DFT results

Task: estimate the PET-OMAD-S (machine-learned potential) result for RuAl2 (space group #139).
Answer: cell volume 81.96 Å³ and number of formula units Z 2

Q: What does PBE+D3(BJ) give for W2SSe3 (space group #156)?
A: The cell volume is 116.7 Å³, the number of formula units Z is 1 and the volume per atom is 19.46 Å³.

Q: What does PBEsol give for Ti4Ag3AuCd8 (space group I4/mmm)?
A: The cell volume (32 atoms) is 588.0 Å³.

Task: estimate the PET-OMat-S (machine-learned potential) result for TiCoPtAl (space group F222).
Answer: cell volume (Z = 4) 221.7 Å³

Task: estimate the HSE06 result for CsCl-type caesium bromide.
Answer: cell volume (2 atoms) 81.84 Å³

Q: What does vdW-DF3-opt1 give for Zr3S5Te (space group #157)?
A: The cell volume (Z = 1) is 215.1 Å³ and the volume per atom is 23.90 Å³.

Task: estimate the PBEsol result for lead orthogermanate (space group #14).
Answer: cell volume (Z = 4) 443.3 Å³

Q: What does r2SCAN give for AgCu2Sc3Se6 (space group #10)?
A: The cell volume (Z = 2) is 510.2 Å³ and the volume per atom is 21.26 Å³.

Task: estimate the BLYP+D3 result for KGe3P3 (space group #26).
Answer: cell volume 370.1 Å³ and number of atoms in the cell 14

Task: estimate the r2SCAN+U result for BaMo6O10 (space group Pnma).
Answer: cell volume (68 atoms) 863.6 Å³ and volume per atom 12.70 Å³

Q: What does r2SCAN give for natisite-type Li2TiGeO5?
A: The cell volume (Z = 2) is 193.1 Å³ and the volume per atom is 10.73 Å³.

Task: estimate the HSE06 result for TaNiCu4 (space group F-43m).
Answer: cell volume (Z = 4) 299.8 Å³

Task: estimate the HSE12s result for Ti6HfSiC4 (space group #187).
Answer: cell volume (Z = 1) 151.6 Å³

Q: What does PBEsol give for Mn2Fe2HfZrSi4 (space group #21)?
A: The cell volume is 273.1 Å³ and the number of atoms in the cell is 20.

Q: What does r2SCAN give for In7Ga (space group Fm-3m)?
A: The cell volume is 808.0 Å³ and the number of atoms in the cell is 32.

Task: estimate the r2SCAN result for U2Co3Al (space group P63/mmc).
Answer: cell volume 175.0 Å³, number of formula units Z 2 and volume per atom 14.58 Å³

Q: What does r2SCAN give for FeCo5Zn2B2 (space group #127)?
A: The cell volume is 204.0 Å³ and the number of formula units Z is 2.

Task: estimate the PBE result for BaSrHf2O6 (space group #123).
Answer: cell volume (10 atoms) 146.0 Å³

Q: What does r2SCAN give for L12 Fe3Ni (space group #221)?
A: The cell volume is 46.64 Å³, the number of atoms in the cell is 4 and the volume per atom is 11.66 Å³.

Task: estimate the Stillinger-Weber (force field) result for Cd2SeTe (space group #156).
Answer: cell volume 122.9 Å³ and number of formula units Z 1

Q: What does MACE-MPA-0+D3(BJ) (machine-learned potential) give for AgTlS2 (space group P-4m2)?
A: The cell volume is 101.4 Å³ and the number of atoms in the cell is 4.

Q: What does PBE give for MnWSb2 (space group P-3m1)?
A: The cell volume (Z = 1) is 83.80 Å³ and the volume per atom is 20.95 Å³.

Q: What does PBEsol give for Cs3Rb2CuSb2 (space group #166)?
A: The cell volume (hexagonal axes) is 967.9 Å³ and the number of formula units Z is 3.

Task: estimate the HSE06 result for Ba2Cu2BiSb (space group #115).
Answer: cell volume (Z = 2) 363.0 Å³